formula & space group & theory & volume [Å³ per atom] \\
\hline
Ag$_3$SiSr & P4/nmm & r²SCAN & 22 \\